According to revPBE+D3, Cr2N in #162 has a volume of the unit cell of 84.87 Å³, a number of atoms in the cell of 9 and a volume per atom of 9.430 Å³.

At the DFT-PBEsol level, CaNb2O6Pb in #38 shows a unit cell volume (20 atoms) of 254.2 Å³ and a volume per atom of 12.71 Å³.

According to MS0, Ti4NiPt3Ge4 in P-43m has a conventional cell volume of 200.0 Å³ and a number of atoms in the cell of 12.

According to DFT (r2SCAN), antiferrodistortive O3SrTi has a volume of the unit cell of 238.3 Å³, a number of formula units Z of 4 and a volume per atom of 11.92 Å³.

According to r2SCANh, MgS2 in #205 has a cell volume of 226.9 Å³, a number of formula units Z of 4 and a volume per atom of 18.91 Å³.

At the DFT-PBE level, BaCoPtSn2 in #129 shows a conventional cell volume of 236.3 Å³ and a number of formula units Z of 2.

At the hybrid DFT (HSE06) level, C6CsCu3K2 in #12 shows a volume of the conventional unit cell of 607.9 Å³ and a number of formula units Z of 2.

According to PET-OMAD-S (machine-learned potential), SrGa5 in P6/mmm has a cell volume V of 122.3 Å³, a number of formula units Z of 1 and a volume per atom of 20.38 Å³.

According to SevenNet-0+D3(BJ) (machine-learned potential), CuF3 in #12 has a volume of the unit cell of 202.1 Å³ and a number of atoms in the cell of 16.

According to DFT-PBE, NaCl-type FeN (remark: not the ground state; doubtful) has a volume of the conventional unit cell of 66.01 Å³ and a number of formula units Z of 4.

According to DFT (r2SCAN), RuIrO4 in I41md has a unit cell volume (Z = 4) of 253.0 Å³ and a volume per atom of 10.54 Å³.

At the PET-OMAD-S (machine-learned potential) level, Nb2V2B3 in C2/m shows a cell volume of 170.4 Å³, a number of atoms in the cell of 14 and a volume per atom of 12.17 Å³.